Simulation summary

- Y2AlGaO6 [P21/c]: DFT (PBEsol) computed bandgap energy 5.02 eV
- Pb3Cd2O8 (lead cadmium oxide) [No. 212]: hybrid DFT (HSE06) computed bandgap energy 1.45 eV
- Mn3Ta2O8 (manganese tantalum oxide) [No. 88]: hybrid DFT (HSE06) computed bandgap energy 3.85 eV
- K3PrTm2Se6 (potassium praseodymium thulium selenide) [No. 12]: hybrid DFT (HSE06) (remark: 4f levels left out) computed bandgap energy 2.70 eV
- Ga4In3SbAs6 [No. 8], biaxially strained by +1% in the (001) plane: hybrid DFT (HSE06) computed bandgap energy 0.27 eV
- Li2GeSe3 [No. 9]: hybrid DFT (HSE06) computed bandgap energy 2.21 eV
- K3Ir2H9 (potassium iridium hydride) [No. 194]: hybrid DFT (HSE06) computed bandgap energy 3.51 eV
- Y8CuP5S3 [P63/mmc]: DFT (r2SCAN) computed bandgap energy 0.00 eV
- Sr-Pd-Al compound Sr3Pd6Al2 [No. 229]: DFT (r2SCAN) computed bandgap energy 0.00 eV
- SnNb2O6 (tin niobium oxide) [No. 160]: GW (G0W0 from r²SCAN) computed bandgap energy 3.70 eV [experimental value: SnNb2O6 (C2/c): optical gap = 2.3 eV (powder, diffuse reflectance)]
- Ir-Pd-Sn compound IrPd2Sn4, (10-11) surface slab, approximately 11 Å thick, indexed in the ordered unit cell, with Ge on the outermost Sn sites: DFT (PBEsol) computed bandgap energy 0.00 eV
- FeK2C4O4 [No. 70]: GW (G0W0 from r²SCAN) computed bandgap energy 5.83 eV
- Sr3Ca4Sn3N2 (strontium calcium tin nitride) [No. 65]: hybrid DFT (HSE06) computed bandgap energy 0.00 eV
- Ru-Ga compound RuGa2 [No. 70]: hybrid DFT (HSE06) computed bandgap energy 0.59 eV [experimental value: optical gap = 0.85 eV (298 K)]
- AgRhSe2 (silver rhodium selenide) [No. 166]: DFT (PBEsol) computed bandgap energy 0.00 eV
- SiO2 [No. 72]: GW (G0W0 from r²SCAN) computed bandgap energy 9.60 eV [experimental value: SiO2 (amorphous, fused silica): band gap = 9.0 eV (298 K)]
- Hf-Mn-Ga compound Hf2Mn3Ga [No. 166]: vdW-DF-cx computed bandgap energy 0.00 eV
- Na3GaRh2O6 [C2/m]: hybrid DFT (HSE06) computed bandgap energy 3.77 eV
- C12H6O4·2H2O [No. 2]: hybrid DFT (HSE06) computed bandgap energy 3.47 eV
- Ru2BC3 [No. 42]: hybrid DFT (HSE06) computed bandgap energy 0.00 eV
- Na2NiSe2 (sodium nickel selenide) [No. 36]: DFT (PBEsol) computed bandgap energy 0.32 eV
- Ce2HCl3 [C2/m]: hybrid DFT (HSE06) computed bandgap energy 0.00 eV
- AgAlSnS4 (silver aluminum tin sulfide) [No. 82]: B1WC computed bandgap energy 2.69 eV
- K2CaIBr3 [Cm], +3% uniaxial strain along [010]: hybrid DFT (HSE06) computed bandgap energy 4.70 eV